MgHgS₂ in Cm, #8
functional: r2SCAN
cell volume V: 177.4 Å³
number of formula units Z: 2

NaLiGd₂F₈ in Cmcm, #63
functional: r2SCAN
cell volume V: 632.6 Å³
number of formula units Z: 4

HfZr₂VN₄ in P4mm, #99
functional: PBE
unit cell volume (Z = 1): 91.37 Å³

Ti₃MoC₄ in R3̄m, #166
functional: HSE12+SOC
volume of the conventional unit cell (hexagonal axes, 24 atoms): 238.2 Å³

Hf3VP4 in P3m1
functional: HISS
remark: doubtful
conventional cell volume: 140.6 Å³
number of formula units Z: 1

ZrRuFeSn in F-43m
functional: rMS-RPBEl
volume of the unit cell: 254.5 Å³
number of formula units Z: 4

PtNiTe₂ in R3m, #160
functional: PBE+D3(BJ)
cell volume (hexagonal axes): 246.8 Å³
number of formula units Z: 3
volume per atom: 20.56 Å³

ScAl₂Si₂ in P3̄m1, #164
functional: LDA
cell volume (Z = 1): 88.78 Å³
volume per atom: 17.76 Å³

SrUO3 in Pnma
functional: r2SCAN
unit cell volume (20 atoms): 321.6 Å³
volume per atom: 16.08 Å³

CoReSe₄ in Cmmm, #65
functional: PET-OMAD-S (machine-learned potential)
unit-cell volume: 228.7 Å³
number of atoms in the cell: 12

silver nitrate in R3m, #160
functional: WC
cell volume (hexagonal axes, Z = 3): 181.5 Å³
volume per atom: 12.10 Å³

Pb₃ZrTi₂O₉ in P4/mmm, #123
functional: r2SCAN
conventional cell volume (Z = 1): 194.6 Å³

Pt in Fm-3m
functional: GFN1-xTB (tight binding)
volume of the conventional unit cell: 69.09 Å³
number of atoms in the cell: 4

La₃HgO in Imma, #74
functional: r2SCAN
conventional cell volume (20 atoms): 517.6 Å³

Al4TeS3Se2 in Cm
functional: PET-MAD-S 1.6 (machine-learned potential)
cell volume: 538.1 Å³
number of atoms in the cell: 20
volume per atom: 26.90 Å³

BeAlBO₄ in R3, #146
functional: HSE06
cell volume V (hexagonal axes, Z = 18): 1076 Å³
volume per atom: 8.540 Å³

ordered Ta₀.₅Nb₀.₅OI₃ in Cm, #8
functional: r²SCAN+D3(BJ)
cell volume: 627.7 Å³
number of atoms in the cell: 20

ScNiZn in Imma, #74
functional: r2SCAN
unit cell volume (Z = 4): 179.0 Å³
volume per atom: 14.91 Å³

TaZnGe₂ in P4/mmm, #123
functional: PET-OMAD-S (machine-learned potential)
volume of the unit cell: 64.38 Å³
number of formula units Z: 1

ZrSi₂₉N₄₀ in Pm, #6
functional: r2SCAN
unit-cell volume: 740.6 Å³
number of atoms in the cell: 70

Ta₆NbRu₃ in P2₁/m, #11
functional: r2SCAN
unit cell volume (Z = 2): 330.4 Å³

Zn₄O₃S in I4̄2m, #121
functional: r2SCAN
unit-cell volume: 214.6 Å³
number of atoms in the cell: 16

ZnCd₅O₆ in P31m, #157
functional: PBEsol
volume of the conventional unit cell (12 atoms): 185.4 Å³

SrAg₂ZrSn₂ in R3m, #160
functional: AM05
conventional cell volume (hexagonal axes, 18 atoms): 455.0 Å³
volume per atom: 25.28 Å³